| Formula | Space group | Theory | Result |
|---|---|---|---|
| WLi2KO3F3 | No. 146 | r2SCAN+rVV10 | unit cell volume (hexagonal axes, Z = 3) 354.0 Å³ |
| MgNi7 | Fm-3m | DFT (r2SCAN) | unit cell volume 353.3 Å³; number of formula units Z 4 |
| GaScN2 | No. 156 | SevenNet-0 (machine-learned potential) | unit cell volume 53.04 Å³; number of formula units Z 1 |
| SnCa6Se2S6 | No. 225 | rev-vdW-DF2 | unit cell volume (Z = 4) 1496 Å³ |
| Ge13Se3 | Pmma | hybrid DFT (HSE06) | unit cell volume (32 atoms) 836.8 Å³ |
| AgCs2H2I2F3 | No. 5 | r2SCAN+rVV10 | unit cell volume (Z = 4) 1005 Å³ |
| α-calcium difluoride | - | DFT-PBEsol | unit cell volume (Z = 4) 159.8 Å³ |
| Hf5ScAs6Se12 | No. 157 | DFT (r2SCAN) | unit cell volume 616.3 Å³; number of atoms in the cell 24 |